Calculated properties

## trigonal Nb<sub>2</sub>PuRb<sub>3</sub>O<sub>8</sub> (P-3m1, No. 164)
r2SCAN meta-GGA results
local magnetic moment on Pu: 4.39 μB

## Sr2ZnTaO6 (P21/c)
r2SCAN meta-GGA results
local magnetic moment on Zn: 0.14 μB

## rubidium sodium plutonium fluoride RbNa$_2$PuF$_6$ (R3)
r2SCAN+U results
local magnetic moment on Pu: 4.37 μB

## VSbSe3 (Pnma)
r2SCAN+rVV10 results
local magnetic moment on V: 1.83 μB

## paramontroseite VO<sub>2</sub>
r2SCAN+U results
local magnetic moment on V: 0.88 μB

## La7YCo3 (P3m1)
r2SCAN meta-GGA results
local magnetic moment on Co: 0.04 μB

## triclinic C<sub>16</sub>H<sub>16</sub>CuO<sub>4</sub> (P-1, No. 2)
r2SCAN+rVV10 results
local magnetic moment on Cu: 0.64 μB

## trigonal RhCaAsO<sub>6</sub> (P-31c, No. 163)
r2SCAN meta-GGA results
local magnetic moment on Rh: 0.83 μB
local magnetic moment on O: 0.14 μB

## RbAmTe2 (R-3m)
r2SCAN+rVV10 results
local magnetic moment on Am: 6.23 μB
local magnetic moment on Te: -0.18 μB

## trigonal NpInCdCl<sub>6</sub> (P-31c, No. 163)
r2SCAN+U results
local magnetic moment on Np: 3.71 μB

## ScTiCo2 (Fm-3m)
r2SCAN meta-GGA results
local magnetic moment on Sc: -0.26 μB
local magnetic moment on Ti: -0.54 μB
local magnetic moment on Co: 1.29 μB

## monoclinic PtFe<sub>3</sub>Mo<sub>6</sub>N<sub>2</sub> (P2<sub>1</sub>, No. 4)
r2SCAN meta-GGA results
local magnetic moment on Pt: 0.10 μB

## LaAg6F12 (R-3)
r2SCAN meta-GGA results
local magnetic moment on Ag: 0.32 μB

## monoclinic BiCeNa<sub>2</sub>Se<sub>4</sub> (P2/m, No. 10)
r2SCAN+rVV10 results
local magnetic moment on Ce: 1.01 μB

## orthorhombic Sc<sub>3</sub>Y (Pmmn, No. 59)
r2SCAN meta-GGA results
local magnetic moment on Y: 0.31 μB

## AgMgPuCl6 (P-31c)
r2SCAN+U results
local magnetic moment on Pu: 4.72 μB

## Ti9In2Ga (P4/mmm)
r2SCAN meta-GGA results
local magnetic moment on In: -0.06 μB
local magnetic moment on Ga: -0.09 μB

## LiCr2S4 (Fd-3m)
r2SCAN meta-GGA results
local magnetic moment on Cr: 2.67 μB
local magnetic moment on S: -0.19 μB

## tetragonal AuCo<sub>2</sub>Ti (P4/mmm, No. 123)
r2SCAN meta-GGA results
local magnetic moment on Ti: -0.71 μB
local magnetic moment on Co: 1.12 μB

## orthorhombic Sc<sub>3</sub>La (Imm2, No. 44)
r2SCAN meta-GGA results
local magnetic moment on La: 0.09 μB

## tetragonal In<sub>3</sub>PtTi<sub>12</sub> (P4/mmm, No. 123)
r2SCAN meta-GGA results
local magnetic moment on Pt: 0.09 μB

## cubic GaIrCoNb (F-43m, No. 216)
r2SCAN meta-GGA results
local magnetic moment on Nb: 0.11 μB
local magnetic moment on Co: 1.74 μB
local magnetic moment on Ir: 0.19 μB

## tetragonal Au<sub>12</sub>Ag<sub>3</sub>Cr (P4/mmm, No. 123)
r2SCAN meta-GGA results
local magnetic moment on Cr: 3.86 μB

## cubic EuRa<sub>2</sub>TeO<sub>6</sub> (Fm-3m, No. 225)
r2SCAN meta-GGA results
local magnetic moment on Eu: 6.57 μB
local magnetic moment on Te: 0.03 μB